Compound & Symmetry & Method & Result \\
\hline
Mg2LaHgP3 & P6_3/mmc & LDA & unit-cell volume (Z = 2) 325.8 Å³ \\
La8RuIr5 & I-4 & r²SCAN & unit-cell volume 722.7 Å³; number of atoms in the cell 28; volume per atom 25.81 Å³ \\
In3AlN4 & Pm & LAK & unit-cell volume 116.9 Å³; number of formula units Z 1; volume per atom 14.61 Å³ \\
Hf6CoGa2 & P-62m & GGA-PBE & unit-cell volume (Z = 1) 174.2 Å³ \\
K4OBr2 & C2/m & r²SCAN & unit-cell volume (Z = 2) 411.0 Å³ \\
altaite (lead monotelluride) & - & PET-OMAD-S (machine-learned potential) & unit-cell volume (Z = 4) 267.1 Å³ \\
silver hexaselenohypodiphosphate & C2/m & r²SCAN & unit-cell volume 584.4 Å³; number of atoms in the cell 24 \\
ZnBr2·2H2O & Immm & r²SCAN+rVV10 & unit-cell volume 814.3 Å³; number of formula units Z 6 \\
ZrTi3Pt4In2Sb2 & C2 & HSE & unit-cell volume 481.5 Å³; number of formula units Z 2 \\
Rh2Zn & I4/mmm & r²SCAN & unit-cell volume 81.91 Å³; number of atoms in the cell 6 \\
oxovanadium(IV) hydroxide & Amm2 & r²SCAN+rVV10 & unit-cell volume 99.48 Å³; number of atoms in the cell 12; volume per atom 8.290 Å³ \\
Nb2Ru & Fmmm & MACE-MPA-0 (machine-learned potential) & unit-cell volume (Z = 4) 199.3 Å³ \\
Ba2ScBiSn2O9 & Cmmm & GGA-PBEsol & unit-cell volume (30 atoms) 412.3 Å³; volume per atom 13.74 Å³ \\
LaFe3(BO3)4 & R32 & r²SCAN & unit-cell volume (hexagonal axes) 616.8 Å³; number of atoms in the cell 60; volume per atom 10.28 Å³ \\
ordered AlP0.25Sb0.5As0.25 & Cm & GGA-PBE & unit-cell volume (16 atoms) 414.4 Å³ \\
strontium dioxide & I4/mmm & MS2 & unit-cell volume (6 atoms) 83.76 Å³; volume per atom 13.96 Å³ \\